Simulation summary

GGA-PBEsol gives orthorhombic Pd3TiSc2 (space group Cmmm) a volume of the unit cell (Z = 2) of 202.0 Å³.
SG4 predicts that rhombohedral ZrBi2CaO6 (space group R-3) has a unit-cell volume (hexagonal axes, Z = 3) of 454.2 Å³ and a volume per atom of 15.14 Å³.